We ran r²SCAN+rVV10 shifted to the HSE06 gap on trigonal Cs2PoO3 (P-3) and found that its photon energy hν at the 1 per micron onset of direct absorption is 4.69 eV, its calculated excess of the optical onset over the energy gap is 0.20 eV, its photon energy hν at the 10 per micron onset of direct absorption is 4.88 eV, its α_direct at λ = 589 nm is 0.00 per μm and its ideal solar cell efficiency for a 0.5 μm thick absorber with direct absorption only is 0.0 %.
We ran r²SCAN+rVV10 shifted to the HSE06 gap on tetragonal LiTlCl4 (P-42c) and found that its photon energy hν at the 1 per micron onset of direct absorption is 3.62 eV, its calculated excess of the optical onset over the energy gap is 0.01 eV, its photon energy hν at the 10 per micron onset of direct absorption is 4.03 eV, its α_direct at λ = 589 nm is 0.00 per μm and its ideal solar cell efficiency for a 0.5 μm thick absorber with direct absorption only is 0.8 %.
When orthorhombic Gd3O4Br (Cmcm) is calculated with r²SCAN shifted to the HSE06 gap, the photon energy hν at the 1 per micron onset of direct absorption is 5.79 eV, the calculated excess of the optical onset over the energy gap is 0.29 eV, the photon energy hν at the 10 per micron onset of direct absorption is 6.04 eV, the α_direct at λ = 589 nm is 0.00 per μm and the ideal solar cell efficiency for a 0.5 μm thick absorber with direct absorption only is 0.0 %.
We ran r²SCAN+U+rVV10 shifted to the HSE06 gap on triclinic BaMnSn2F8 (P-1) and found that its photon energy hν at the 1 per micron onset of direct absorption is 4.74 eV, its calculated excess of the optical onset over the energy gap is 0.21 eV, its photon energy hν at the 10 per micron onset of direct absorption is 5.02 eV, its α_direct at λ = 589 nm is 0.00 per μm and its ideal solar cell efficiency for a 0.5 μm thick absorber with direct absorption only is 0.0 %.
When monoclinic Sr5SnS6 (C2/m) is calculated with r²SCAN+rVV10 shifted to the HSE06 gap, the photon energy hν at the 1 per micron onset of direct absorption is 3.45 eV, the calculated excess of the optical onset over the energy gap is 0.67 eV, the photon energy hν at the 10 per micron onset of direct absorption is 3.84 eV, the α_direct at λ = 589 nm is 0.00 per μm and the ideal solar cell efficiency for a 0.5 μm thick absorber with direct absorption only is 1.8 %.
When orthorhombic ScCmO3 (Pnma) is calculated with r²SCAN shifted to the HSE06 gap, the photon energy hν at the 1 per micron onset of direct absorption is 5.84 eV, the calculated excess of the optical onset over the energy gap is 0.12 eV, the photon energy hν at the 10 per micron onset of direct absorption is 6.02 eV, the α_direct at λ = 589 nm is 0.00 per μm and the ideal solar cell efficiency for a 0.5 μm thick absorber with direct absorption only is 0.0 %.
When NaOH (Pbcm) is calculated with r²SCAN shifted to the HSE06 gap, the photon energy hν at the 1 per micron onset of direct absorption is 5.44 eV, the calculated excess of the optical onset over the energy gap is 0.06 eV, the photon energy hν at the 10 per micron onset of direct absorption is 6.54 eV, the α_direct at λ = 589 nm is 0.00 per μm and the ideal solar cell efficiency for a 0.5 μm thick absorber with direct absorption only is 0.0 %.
We ran r²SCAN+U+rVV10 shifted to the HSE06 gap on triclinic CaCo2Mn4O12 (P1) and found that its photon energy hν at the 1 per micron onset of direct absorption is 3.57 eV, its calculated excess of the optical onset over the energy gap is 0.27 eV, its photon energy hν at the 10 per micron onset of direct absorption is 3.87 eV, its α_direct at λ = 589 nm is 0.00 per μm and its ideal solar cell efficiency for a 0.5 μm thick absorber with direct absorption only is 0.9 %.
When tetragonal BaPr2ZnO5 (I4/mcm) is calculated with r²SCAN shifted to the HSE06 gap (remark: 4f levels left out), the photon energy hν at the 1 per micron onset of direct absorption is 5.28 eV, the calculated excess of the optical onset over the energy gap is 0.80 eV, the photon energy hν at the 10 per micron onset of direct absorption is 5.67 eV, the α_direct at λ = 589 nm is 0.00 per μm and the ideal solar cell efficiency for a 0.5 μm thick absorber with direct absorption only is 0.0 %.
We ran r²SCAN+rVV10 shifted to the HSE06 gap on triclinic C35H33NO4S (P1) and found that its photon energy hν at the 1 per micron onset of direct absorption is 3.94 eV, its calculated excess of the optical onset over the energy gap is 0.05 eV, its photon energy hν at the 10 per micron onset of direct absorption is 4.85 eV, its α_direct at λ = 589 nm is 0.00 per μm and its ideal solar cell efficiency for a 0.5 μm thick absorber with direct absorption only is 0.0 %.
We ran r²SCAN shifted to the HSE06 gap on Sr2CuF6 (Cmce) and found that its photon energy hν at the 1 per micron onset of direct absorption is 7.61 eV, its calculated excess of the optical onset over the energy gap is 2.06 eV, its photon energy hν at the 10 per micron onset of direct absorption is 7.88 eV, its α_direct at λ = 589 nm is 0.00 per μm and its ideal solar cell efficiency for a 0.5 μm thick absorber with direct absorption only is 0.0 %.
When Fr2IBr (R-3m) is calculated with r²SCAN shifted to the HSE06 gap + spin-orbit coupling, the photon energy hν at the 1 per micron onset of direct absorption is 4.37 eV, the calculated excess of the optical onset over the energy gap is 0.09 eV, the photon energy hν at the 10 per micron onset of direct absorption is 5.36 eV, the α_direct at λ = 589 nm is 0.00 per μm and the ideal solar cell efficiency for a 0.5 μm thick absorber with direct absorption only is 0.0 %.
When LiPbClF2 (Cmcm) is calculated with r²SCAN shifted to the HSE06 gap, the photon energy hν at the 1 per micron onset of direct absorption is 5.74 eV, the calculated excess of the optical onset over the energy gap is 0.32 eV, the photon energy hν at the 10 per micron onset of direct absorption is 5.85 eV, the α_direct at λ = 589 nm is 0.00 per μm and the ideal solar cell efficiency for a 0.5 μm thick absorber with direct absorption only is 0.0 %.
When C11H10O4 (P-1) is calculated with r²SCAN+rVV10 shifted to the HSE06 gap, the photon energy hν at the 1 per micron onset of direct absorption is 3.36 eV, the calculated excess of the optical onset over the energy gap is 0.14 eV, the photon energy hν at the 10 per micron onset of direct absorption is 4.64 eV, the α_direct at λ = 589 nm is 0.00 per μm and the ideal solar cell efficiency for a 0.5 μm thick absorber with direct absorption only is 1.4 %.
We ran r²SCAN+rVV10 shifted to the HSE06 gap on monoclinic Rb2CaThS4 (P2/m) and found that its photon energy hν at the 1 per micron onset of direct absorption is 3.72 eV, its calculated excess of the optical onset over the energy gap is 0.53 eV, its photon energy hν at the 10 per micron onset of direct absorption is 4.13 eV, its α_direct at λ = 589 nm is 0.00 per μm and its ideal solar cell efficiency for a 0.5 μm thick absorber with direct absorption only is 0.9 %.
We ran r²SCAN shifted to the HSE06 gap on trigonal K2Zr(AsO4)2 (P-3) and found that its photon energy hν at the 1 per micron onset of direct absorption is 6.25 eV, its calculated excess of the optical onset over the energy gap is 0.05 eV, its photon energy hν at the 10 per micron onset of direct absorption is 6.67 eV, its α_direct at λ = 589 nm is 0.00 per μm and its ideal solar cell efficiency for a 0.5 μm thick absorber with direct absorption only is 0.0 %.